Computed values

According to r²SCAN, −1.5%-strained (111)-oriented diamond with fluorine surface termination has an E_vac − E_VBM of 7.95 eV and an electron affinity χ of 3.55 eV.